Computed values

Formula, Symmetry, Functional, Result
CdHgZnTe3, No. 44, GGA-PBEsol, cell volume (12 atoms) 384.9 Å³
LiPd2GaO6, No. 15, r²SCAN, volume of the conventional unit cell 471.6 Å³; number of formula units Z 4; volume per atom 11.79 Å³
La6CoSn2, No. 189, GGA-PBEsol, volume of the conventional unit cell (Z = 1) 261.2 Å³
Mn35Sb2O40, No. 2, r2SCAN+U, unit cell volume 877.0 Å³; number of atoms in the cell 77
PbBiAsO5, No. 2, HSE, volume of the conventional unit cell 269.1 Å³; number of formula units Z 2
NbRuCuAl, No. 216, PET-OMAD-S (machine-learned potential), unit-cell volume 227.5 Å³; number of atoms in the cell 16
Pd3Pb2S2, Imma, r²SCAN, cell volume 591.4 Å³; number of atoms in the cell 28; volume per atom 21.12 Å³
SiWO5, Amm2, GGA-PBEsol, conventional cell volume 159.6 Å³; number of formula units Z 2
CdGa2SnAs4, No. 82, r²SCAN, volume of the conventional unit cell (16 atoms) 405.8 Å³
LaOI, P4/nmm, PET-OMat-S+D3(BJ) (machine-learned potential), unit-cell volume (6 atoms) 153.9 Å³; volume per atom 25.65 Å³
Ba3SrTe2Se2, No. 166, r2SCAN+rVV10, "volume of the conventional unit cell (hexagonal axes, 24 atoms) 910.1 Å³"
hcp Y, P63/mmc, HSE, volume of the unit cell 67.40 Å³; number of atoms in the cell 2